DFT results

When ScCrN2 in R-3m (at 600 K) is calculated with DFT (r2SCAN), the frequency below which heat is carried in 100 nm grains (50%) is 190 cm-1 and the frequency below which heat is carried in 100 nm grains (90%) is 395 cm-1.
We ran r2SCAN+rVV10 on Sr3GaP3 in Cmce, No. 64 (at T = 300 K) and found that its frequency below which heat is carried in 100 nm grains (50%) is 46 cm-1 and its frequency below which heat is carried in 100 nm grains (90%) is 106 cm-1.
We ran DFT (r2SCAN) on BiGaTeO6 in P312 (at 600 K) and found that its frequency below which heat is carried in 100 nm grains (50%) is 78 cm-1 and its frequency below which heat is carried in 100 nm grains (90%) is 420 cm-1.
When orthorhombic FeTe2 (at T = 600 K) is calculated with DFT (r2SCAN), the frequency below which heat is carried in 100 nm grains (50%) is 85 cm-1 and the frequency below which heat is carried in 100 nm grains (90%) is 152 cm-1.
We ran DFT (r2SCAN) on BaGa2O4 in Cmc21 (at 300 K) and found that its frequency below which heat is carried in 100 nm grains (50%) is 48 cm-1 and its frequency below which heat is carried in 100 nm grains (90%) is 197 cm-1.
We ran DFT (r2SCAN) on SrPtWO6 in P312 (at 300 K) and found that its frequency below which heat is carried in 100 nm grains (50%) is 63 cm-1 and its frequency below which heat is carried in 100 nm grains (90%) is 168 cm-1.
When calcite-type VBO3 (at T = 600 K) is calculated with r2SCAN+U, the frequency below which heat is carried in 100 nm grains (50%) is 171 cm-1 and the frequency below which heat is carried in 100 nm grains (90%) is 316 cm-1.
When Mg2(BO3)F in Pnma, No. 62 (at T = 600 K) is calculated with DFT (r2SCAN), the frequency below which heat is carried in 100 nm grains (50%) is 137 cm-1 and the frequency below which heat is carried in 100 nm grains (90%) is 331 cm-1.
We ran r2SCAN+U+rVV10 on CsCrCl3 in C2/c (at 300 K) and found that its frequency below which heat is carried in 100 nm grains (50%) is 40 cm-1 and its frequency below which heat is carried in 100 nm grains (90%) is 129 cm-1.
We ran r2SCAN+U on Mg14NiCoO16 in Pmmm, No. 47 (at T = 600 K) and found that its frequency below which heat is carried in 100 nm grains (50%) is 164 cm-1 and its frequency below which heat is carried in 100 nm grains (90%) is 430 cm-1.
We ran DFT (r2SCAN) on CaPdVO5 in P-1, No. 2 (at T = 600 K) and found that its frequency below which heat is carried in 100 nm grains (50%) is 78 cm-1 and its frequency below which heat is carried in 100 nm grains (90%) is 564 cm-1.
When MgSiO3 in Pbcn, No. 60 (at T = 300 K) is calculated with DFT (r2SCAN), the frequency below which heat is carried in 100 nm grains (50%) is 134 cm-1 and the frequency below which heat is carried in 100 nm grains (90%) is 375 cm-1.
When Ca2AlNbO6 in P21/c, No. 14 (at T = 300 K) is calculated with DFT (r2SCAN), the frequency below which heat is carried in 100 nm grains (50%) is 107 cm-1 and the frequency below which heat is carried in 100 nm grains (90%) is 373 cm-1.
We ran DFT (r2SCAN) on Hg2ZnS3 in Cmc21, No. 36 (at T = 300 K) and found that its frequency below which heat is carried in 100 nm grains (50%) is 29 cm-1 and its frequency below which heat is carried in 100 nm grains (90%) is 113 cm-1.
When Pd2P2O7 in C2/c, No. 15 (at T = 600 K) is calculated with DFT (r2SCAN), the frequency below which heat is carried in 100 nm grains (50%) is 57 cm-1 and the frequency below which heat is carried in 100 nm grains (90%) is 203 cm-1.
We ran r2SCAN+U on Mg3VO4 in P2/c (at 300 K) and found that its frequency below which heat is carried in 100 nm grains (50%) is 181 cm-1 and its frequency below which heat is carried in 100 nm grains (90%) is 347 cm-1.